Calculated properties

When a random alloy of Ba₀.₂₅Sr₀.₇₅MoO₄ [I4₁/a] is calculated with DFT (r2SCAN), the mean Ba–O NN distance is 2.72 angstrom and the mean Sr–O NN distance is 2.62 angstrom. When a random alloy of Lu1.5Bi0.5Sn2O7 [Fd-3m] is calculated with DFT (r2SCAN), the mean Lu–O NN distance is 2.41 angstrom and the mean Bi–O NN distance is 2.51 angstrom.